First-principles data

Task: estimate the DFT-r2SCAN result for MnCo6Al5 [Cmmm].
Answer: unit cell volume 274.3 Å³ and number of formula units Z 2

Q: What does DFT-r2SCAN give for Ni2ZrGe [Pnma]?
A: The unit-cell volume is 228.5 Å³ and the number of formula units Z is 4.

Task: estimate the BEEF-vdW result for ZrInSeS [R3m].
Answer: volume of the unit cell (hexagonal axes, Z = 3) 306.5 Å³ and volume per atom 25.54 Å³

Q: What does PET-MAD-S 1.6 (machine-learned potential) give for Mg₃SnSe₂Te₂ [R3m]?
A: The unit cell volume (hexagonal axes) is 600.8 Å³ and the number of atoms in the cell is 24.

Task: estimate the PET-OMat-S (machine-learned potential) result for TaNb3As2Bi2 [Cm].
Answer: conventional cell volume 329.0 Å³ and number of formula units Z 2

Q: What does DFT-r2SCAN give for CaLa2Pt4Ge3 [P-4m2]?
A: The unit-cell volume is 207.6 Å³ and the number of atoms in the cell is 10.

Q: What does r²SCAN+rVV10 give for BaZnCl4 [Pbcn]?
A: The unit cell volume is 669.6 Å³, the number of atoms in the cell is 24 and the volume per atom is 27.90 Å³.

Task: estimate the DFT-HSE06 result for beta-lanthanum scandium borate.
Answer: conventional cell volume (hexagonal axes, Z = 3) 667.2 Å³ and volume per atom 11.12 Å³

Task: estimate the SevenNet-l3i5 (machine-learned potential) result for Sr₄CaCdPNBi₂ [P4mm].
Answer: cell volume 310.9 Å³ and number of atoms in the cell 10

Q: What does r²SCAN+rVV10 give for NaAgSc₂O₄ [P-3m1]?
A: The volume of the unit cell is 100.5 Å³ and the number of atoms in the cell is 8.

Task: estimate the r²SCAN+rVV10 result for ordered Ga₀.₆Al₀.₄P₀.₈Sb₀.₂ [R3m].
Answer: unit cell volume (hexagonal axes, 30 atoms) 652.9 Å³

Task: estimate the MACE-MPA-0 (machine-learned potential) result for TiSnSi₂O₈ [Pmmm].
Answer: cell volume V 119.3 Å³ and number of formula units Z 1

Task: estimate the DFT-r2SCAN result for HgCdSeTe [I2₁2₁2₁].
Answer: unit cell volume 516.3 Å³ and number of formula units Z 4

Q: What does DFT-r2SCAN give for Mn₂Ni₂Al₇ [C2/m] (remark: doubtful: the cells may be in different spin or electronic states, so their differences needn't come from the stated change)?
A: The unit cell volume is 292.1 Å³ and the number of atoms in the cell is 22.

Q: What does PET-OMat-S (machine-learned potential) give for FePb2TaO6 [Fm-3m] (remark: not the ground state)?
A: The unit cell volume is 506.7 Å³, the number of formula units Z is 4 and the volume per atom is 12.67 Å³.

Task: estimate the DFT-PBEsol result for CsRbHOCl [Cm].
Answer: cell volume (10 atoms) 258.0 Å³